Calculations on L12 Pd$_3$Mn (Pm-3m, no. 221) with WC (remark: other calculations of this phase find no net moment) yield a total spin moment per formula unit of 4.38 μB.

With r2SCAN, we obtain for Zn2InTeO6 (C2/c) a total spin moment per formula unit of 0.00 μB.

With r2SCAN+rVV10, we obtain for MgAl4O2N4H2 (P-3m1) a total spin moment per formula unit of 0.00 μB.

With HSE12s, we obtain for the scandium manganese cadmium carbide Sc$_2$MnCdC (P4/mmm, no. 123) a total spin moment per formula unit of 0.00 μB.

Calculations on the magnesium iron aluminum nitride MgFe$_2$AlN$_4$ (I-4, no. 82) with r2SCAN yield a total spin moment per formula unit of 1.00 μB.

Calculations on the strontium tantalum oxide Sr$_4$Ta$_2$O$_9$ (P-3c1, no. 165) with r2SCAN+rVV10 yield a total spin moment per formula unit of 0.00 μB.

Calculations on the potassium silver ruthenium fluoride K$_2$AgRuF$_6$ (Fm-3m, no. 225) with PBE (remark: another spin order may be lower) yield a total spin moment per formula unit of 1.0 μB.

With r2SCAN, we obtain for AcCoNi4 (Cmmm) a total spin moment per formula unit of 3.26 μB.

With HSE06, we obtain for the mercury tin selenide Hg$_2$SnSe$_4$ (Pmn2$_1$, no. 31) a total spin moment per formula unit of 0.00 μB.

With LDA, we obtain for Mn$_2$Pb$_2$S$_3$Te (Pm, no. 6) a total spin moment per formula unit of 0.00 μB.

With r2SCAN, we obtain for ScRh2Sb (I4/mmm) a total spin moment per formula unit of 0.00 μB.

With LDA, we obtain for cubic Laves phase Zn$_2$Zr a total spin moment per formula unit of 0.35 μB.

Calculations on the magnesium zinc sulfide MgZnS$_2$ (P-4m2, no. 115) with HSE06 yield a total spin moment per formula unit of 0.00 μB.

Calculations on LaBO$_3$ (lanthanum borate) (P2$_1$2$_1$2$_1$, no. 19) with PBE yield a total spin moment per formula unit of 0.00 μB.

With r2SCANh, we obtain for IrGa$_7$In$_6$Cu$_{14}$O$_{28}$ (P-3, no. 147) a total spin moment per formula unit of 0.00 μB.

Calculations on MnSeO$_4$ (manganese selenate) (Cmcm, no. 63) with PBE+U (remark: not the ground state) yield a total spin moment per formula unit of 5.00 μB.

Calculations on CsScSn intermetallic (P6$_3$/mmc, no. 194) with r2SCAN yield a total spin moment per formula unit of 0.00 μB.

With r2SCAN+rVV10, we obtain for La$_2$Sn$_2$O$_7$ (lanthanum stannate) (P2$_1$/m, no. 11) a total spin moment per formula unit of 0.00 μB.

Calculations on In$_3$Te$_2$Se$_2$ (P-3m1, no. 164) with r2SCAN+rVV10 yield a total spin moment per formula unit of 0.00 μB.

With PBEsol, we obtain for CoPtCu intermetallic (P3m1, no. 156) (remark: another spin order may be lower) a total spin moment per formula unit of 1.96 μB.

With r2SCAN+rVV10, we obtain for Y$_4$TeS$_2$ (Cmcm, no. 63) a total spin moment per formula unit of 0.00 μB.

Calculations on LiKSi$_2$O$_5$ (Cc, no. 9) with PBEsol yield a total spin moment per formula unit of 0.00 μB.

With r2SCAN+rVV10, we obtain for the cesium lead aluminum telluride CsPb$_2$AlTe$_4$ (I-42m, no. 121) a total spin moment per formula unit of 0.00 μB.

Calculations on the ytterbium nickel phosphide Yb$_2$Ni$_{12}$P$_7$ (P-6, no. 174) with r2SCAN+D3 yield a total spin moment per formula unit of 0.00 μB.